Simulation summary

When NaAgPtH4 in I-4m2 is calculated with DFT (LDA), the volume of the unit cell (Z = 2) is 149.5 Å³.